Calculated properties

DFT (r2SCAN) gives RbPd4S2 [P42/mnm] a K0 of 77 GPa. r2SCAN+rVV10 predicts that an Ir(111) contact to 1L-GeSe has an unrelaxed work of separation W_sep of 1.875 J/m², an interface distance d of 2.426 Å, a contact work function of 5.635 eV and a change in vacuum level upon adsorption of the 2D material of -1.255 eV. DFT (r2SCAN) predicts that orthorhombic Na2IrH5 [Pnma] has a V/N of 10.2 A^3/atom. r2SCAN+DMFT at 600 K with no U on the anions and a fixed double counting, paramagnetic, from the conductivity under 0.5 eV gives cubic FeN [F-43m] (double counting: fixed, bands: r2scan, kelvin: 600, wavelength: 5000) (remark: as a metal, which may be false) a DMFT plasma energy from the partial conductivity sum rule with a cutoff of 0.5 eV of 4.61 eV. DFT (r2SCAN) gives orthorhombic YCoAl2 [Cmcm] (lattice fixed to that of YCoIn2) a lowest optical phonon frequency at Γ (imaginary shown as negative) of 85.05 1/cm. vdW-DF-C09 gives tetragonal NbGeAs [P4/nmm] a formation energy of -0.48 eV atom⁻¹. DFT (r2SCAN) predicts that the (112) surface of ScTaB4 [Immm] has a surface formation energy of 2.88 J/m². DFT (r2SCAN) predicts that orthorhombic KAmNb4O12 [Amm2] has a total magnetic moment per atom of 0.33 Bohr magnetons per atom. r2SCAN with HSE06 band edges gives a C-for-Ge substitution (C_Ge) in B20 RuGe (under the most favorable growth conditions for the defect) a defect formation energy with EF halfway between the VBM and CBM of 2.53 eV. DFT (r2SCAN) gives the (110) face of monoclinic BaSn2O3 [C2/c] (15.0 Å thick film) a surface electron affinity of 3.29 eV. r2SCAN+rVV10 predicts that tetragonal PH4I [P4/nmm] has an electron DOS effective mass of 0.85 m_e, an effective density of states in the conduction band at 300 K of 2e+19 cm^-3, an E_CB2 − E_CB1 of 0.00 eV, an effective mass of a hole (m*h) of 1.8 m_e, a m*_DOS,h of 3.0 m_e and a valence band effective density of states Nv at 300 K of 1.3e+20 cm^-3. r2SCAN+U and HSE06 predicts that tetragonal Ce2CdO2Se2 [P42/nmc] has a band center of the strongest IR absorption of 242 1/cm, an intensity of the strongest IR band of 1777 km/mol, a sum of infrared (IR) band intensities of 5622 km/mol and a highest LO frequency of the IR-active modes of 538 1/cm. DFT (r2SCAN) gives tetragonal Y2AgIn2 [P4/mbm] an electron occupation of the 4d subshell per yttrium atom of 2.0, an occupied Y 4d band centre relative to EF of -1.53 eV, an electron occupation of the 4d subshell per silver atom of 9.7, an occupied Ag 4d band centre relative to EF of -4.79 eV, an electron occupation of the 5s subshell per indium atom of 1.2 and an occupied In 5s band centre relative to EF of -5.76 eV. hybrid DFT (HSE06) gives a F-for-O substitution (F_O) in monoclinic InNbO4 [P2/c] (Wyckoff position 4g (0.24, 0.12, 0.6)) (remark: further charges may be stable) a zero-phonon line (ZPL) for hole capture at q = 0 of 4.06 eV, a structural relaxation energy after a defect of charge 0 captures a hole of 1.01 eV, an average phonon energy for hole capture in charge state 0 of 78 meV, a lower bound on the Huang–Rhys factor S for hole capture in charge state 0 of 13.0, a classical activation energy for non-radiative capture of a hole by the defect with charge 0 of 2.31 eV and a peak emission energy Eem for hole capture at charge 0 (if radiative) of 3.05 eV. HSE06+SOC predicts that holes in Sr2CdUO6 [P21/c] has a thermopower S with 1e+18 carriers/cm³ at 900 K of 792 μV K⁻¹, a thermopower S with 1e+19 carriers/cm³ at 900 K of 594 μV K⁻¹, a thermopower S with 1e+20 carriers/cm³ at 900 K of 396 μV K⁻¹ and a thermopower S with 1e+21 carriers/cm³ at 900 K of 200 μV K⁻¹. DFT (r2SCAN) predicts that Er [P63/mmc] has an Er 5d PDOS at EF (states/eV/Er atom) of 0.76. r2SCAN+rVV10 gives monoclinic Ba4Sr5Au2 [P2/m] an electron occupation of the 5p subshell per barium atom of 6.0, an occupied Ba 5p band centre relative to EF of -14.51 eV, an electron occupation of the 5d subshell per gold atom of 9.8 and an occupied Au 5d band centre relative to EF of -5.04 eV. EAM (force field) predicts that trigonal Fe2Ni [P-3m1] (-1% (11-20) biaxial strain) has an E_strained − E_unstrained of 2.604 meV/atom and an avg. in-plane stress (+ = tension) of -3.877 GPa. DFT (r2SCAN) gives orthorhombic ScMg2 [Cmcm] a Sc 3d PDOS at EF (states/eV/Sc atom) of 1.56. DFT (r2SCAN) gives tetragonal MnRhPdSn [I-4m2] a DOS at the Fermi level (SOC included) of 0.36 per eV per atom. GFN1-xTB (tight binding) gives B4P2AsSb [P3m1] a V/N of 13.3 A^3/atom. hybrid DFT (HSE06) gives Ge migration by the vacancy mechanism in TiO2 [I41/amd] (anatase, on Ti's site, paired with a vacancy of Ti, charge -4) (remark: The r2SCAN search in 96 sites also met a path whose top is at only about 2.0 eV) a (1 0 -1) in-plane migration barrier of 2.35 eV and a maximum saddle-point energy of jumps in which the solute moves of 2.35 eV. DFT (r2SCAN) gives CsLiCrO4 [F-43m] a modulus of elasticity in shear of 15 GPa and a modulus of elasticity of 39 GPa. DFT (r2SCAN) predicts that tetragonal Ag2MnSiS4 [I-42m] has an electron DOS effective mass of 0.44 m_e, an effective density of states in the conduction band at 300 K of 7.3e+18 cm^-3, an energy distance to the next-lowest conduction band with the same spin orientation of 0.55 eV, an effective mass of a hole (m*h) of 2.1 m_e, a m*_DOS,h of 5.0 m_e and a valence band effective density of states Nv at 300 K of 2.8e+20 cm^-3.